TiNbCu4 intermetallic (Immm, no. 71) / DFT-r2SCAN / phonon energy at 50% accumulation of the 77 K electrical resistivity: 18 meV